When rhombohedral YInSe2 (R-3m, #166) is calculated with DFT (PBEsol), the lowest zone-center optical phonon frequency (negative if imaginary) is 51.07 cm^-1, the mean linear thermal expansivity at room temperature is 19.30 ppm/K, the linear thermal expansion coefficient perpendicular to the c axis at room temperature is 14.46 ppm/K, the CTE ∥ c at room temperature is 28.99 ppm/K, the macroscopic Grüneisen parameter at room temperature is 1.654 and the constant-pressure heat capacity (Cp) at room temperature is 99.84 J/(mol K). When tetragonal CaTiPt2Sn (I-4m2, #119) is calculated with PBEsol+DMFT, the Sommerfeld coefficient γ is 10.120 mJ/(mol K²). We ran DFT (r2SCAN) on amorphous Zr79Nb21 (remark: a learned potential made the glass; some cells are partly ordered) and found that its vibrational contribution to the entropy at room temperature is 4.82 k_B per atom and its zero-point energy (ZPE) is 23.7 meV/atom. When Ca4ZnAl3 (Pmm2) is calculated with DFT (r2SCAN), the energy above hull (E_hull) is 36 meV/atom, the E_coh is 2.82 eV per atom, the electronic DOS g(EF) is 0.49 per eV per atom, the unenhanced Sommerfeld coefficient γ is 9.20 mJ/(mol K²) and the mass density is 2.35 g/cm^3. We ran DFT (r2SCAN) on amorphous Co65B22Zr13 (remark: a learned potential made the glass) and found that its vibrational contribution to the entropy at room temperature is 3.10 k_B per atom and its zero-point energy (ZPE) is 48.4 meV/atom. We ran DFT (r2SCAN) on rhombohedral ordered Cr2Se1.5S1.5 (R3, #146) and found that its phonon entropy at 50 K is 8.5 J/(mol K), its phonon entropy at 100 K is 36.0 J/(mol K), its phonon entropy at 200 K is 93.5 J/(mol K), its phonon entropy at 298 K is 136.0 J/(mol K), its phonon entropy at 600 K is 218.5 J/(mol K) and its phonon entropy at 1000 K is 281.5 J/(mol K). When hexagonal Mn5Ni (P-62m, #189) is calculated with PBEsol+DMFT, the Sommerfeld coefficient γ is 29.556 mJ/(mol K²). When tetragonal Rh8Co (I4/mmm, #139) is calculated with PBEsol+DMFT (remark: not the ground state), the Sommerfeld coefficient γ is 43.614 mJ/(mol K²). We ran DFT (r2SCAN) on Ir3Zn2Ga (Cmmm) and found that its energy above hull (E_hull) is 16 meV/atom, its E_coh is 4.86 eV per atom, its electronic DOS g(EF) is 0.29 per eV per atom, its unenhanced Sommerfeld coefficient γ is 4.14 mJ/(mol K²), its mass density is 15.82 g/cm^3 and its formation enthalpy with spin-orbit coupling is -0.309 eV per atom. We ran DFT (r2SCAN) on orthorhombic Sr2ScGaS5 (Cmc21, #36) and found that its phonon entropy at 50 K is 25.2 J/(mol K), its phonon entropy at 100 K is 86.4 J/(mol K), its phonon entropy at 200 K is 196.2 J/(mol K), its phonon entropy at 298 K is 275.4 J/(mol K), its phonon entropy at 600 K is 424.8 J/(mol K) and its phonon entropy at 1000 K is 538.2 J/(mol K). We ran DFT (r2SCAN) on tetragonal Ti5Fe4Ag (P4/mmm, #123) and found that its energy above hull (E_hull) is 36 meV/atom, its E_coh is 4.65 eV per atom, its electronic DOS g(EF) is 0.52 per eV per atom, its unenhanced Sommerfeld coefficient γ is 12.4 mJ/(mol K²) and its mass density is 6.78 g/cm^3. We ran DFT (r2SCAN) on Ca2Ag5Zn2 (P4/mmm) and found that its energy above hull (E_hull) is 59 meV/atom, its E_coh is 2.57 eV per atom, its electronic DOS g(EF) is 0.36 per eV per atom, its unenhanced Sommerfeld coefficient γ is 7.74 mJ/(mol K²) and its mass density is 6.87 g/cm^3. We ran DFT (r2SCAN) on tetragonal La2CuZnAs2O2 (P-4m2, #115) and found that its energy above hull (E_hull) is 11 meV/atom, its E_coh is 5.08 eV per atom, its electronic DOS g(EF) is 0.26 per eV per atom, its unenhanced Sommerfeld coefficient γ is 4.96 mJ/(mol K²) and its mass density is 6.57 g/cm^3. We ran DFT (r2SCAN) on orthorhombic Sr2Cu2Sn3 (Cmcm, #63) and found that its energy above hull (E_hull) is 85 meV/atom, its E_coh is 3.43 eV per atom, its electronic DOS g(EF) is 0.38 per eV per atom, its unenhanced Sommerfeld coefficient γ is 6.23 mJ/(mol K²), its mass density is 6.16 g/cm^3 and its formation enthalpy with spin-orbit coupling is -0.410 eV per atom. We ran DFT (r2SCAN) on cubic CaGaF6 (Fm-3m, #225) and found that its energy above hull (E_hull) is 155 meV/atom, its E_coh is 4.17 eV per atom, its electronic DOS g(EF) is 1.08 per eV per atom, its unenhanced Sommerfeld coefficient γ is 20.32 mJ/(mol K²) and its mass density is 2.65 g/cm^3. When rhombohedral Ce2SBr2 (R-3m, #166) is calculated with r2SCAN+rVV10, the energy above hull (E_hull) is 0.0 meV/atom, the E_coh is 5.10 eV per atom, the electronic DOS g(EF) is 0.54 per eV per atom, the unenhanced Sommerfeld coefficient γ is 6.35 mJ/(mol K²) and the mass density is 5.36 g/cm^3. When tetragonal PdNi2Al (P4/mmm, #123) is calculated with PBEsol+DMFT, the Sommerfeld coefficient γ is 22.228 mJ/(mol K²). When triclinic Bi2MgF12 (P-1, #2) is calculated with r2SCAN+rVV10, the phonon entropy at 50 K is 42 J/(mol K), the phonon entropy at 100 K is 123 J/(mol K), the phonon entropy at 200 K is 272 J/(mol K), the phonon entropy at 298 K is 387 J/(mol K), the phonon entropy at 600 K is 622 J/(mol K) and the phonon entropy at 1000 K is 808 J/(mol K). When tetragonal Ca2Pt4Si3As (P-4m2, #115) is calculated with DFT (r2SCAN), the energy above hull (E_hull) is 62 meV/atom, the E_coh is 5.31 eV per atom, the electronic DOS g(EF) is 0.42 per eV per atom, the unenhanced Sommerfeld coefficient γ is 9.9 mJ/(mol K²), the mass density is 9.44 g/cm^3 and the formation enthalpy with spin-orbit coupling is -0.922 eV per atom. We ran DFT (r2SCAN) on monoclinic Ba2Zn2Ge (C2/m, #12) and found that its energy above hull (E_hull) is 75 meV/atom, its E_coh is 2.58 eV per atom, its electronic DOS g(EF) is 0.50 per eV per atom, its unenhanced Sommerfeld coefficient γ is 5.85 mJ/(mol K²) and its mass density is 5.12 g/cm^3. When rhombohedral BaPtCuGa (R3m, #160) is calculated with DFT (r2SCAN), the energy above hull (E_hull) is 82 meV/atom, the E_coh is 4.22 eV per atom, the electronic DOS g(EF) is 0.55 per eV per atom, the unenhanced Sommerfeld coefficient γ is 5.16 mJ/(mol K²), the mass density is 8.28 g/cm^3 and the formation enthalpy with spin-orbit coupling is -0.595 eV per atom. When tetragonal BaCu2P2 (I4/mmm, #139) is calculated with DFT (r2SCAN), the energy above hull (E_hull) is 77 meV/atom, the E_coh is 3.90 eV per atom, the electronic DOS g(EF) is 0.13 per eV per atom, the unenhanced Sommerfeld coefficient γ is 1.50 mJ/(mol K²) and the mass density is 6.03 g/cm^3. We ran r2SCAN+rVV10 on AgInGeSe4 (I-4) and found that its phonon entropy at 50 K is 49.0 J/(mol K), its phonon entropy at 100 K is 116.9 J/(mol K), its phonon entropy at 200 K is 215.6 J/(mol K), its phonon entropy at 298 K is 280.0 J/(mol K), its phonon entropy at 600 K is 399.0 J/(mol K) and its phonon entropy at 1000 K is 487.2 J/(mol K). We ran DFT (r2SCAN) on rhombohedral LaRuIr2Al4 (R-3m, #166) and found that its energy above hull (E_hull) is 63 meV/atom, its E_coh is 5.71 eV per atom, its electronic DOS g(EF) is 0.41 per eV per atom, its unenhanced Sommerfeld coefficient γ is 7.68 mJ/(mol K²), its mass density is 8.76 g/cm^3 and its formation enthalpy with spin-orbit coupling is -0.845 eV per atom.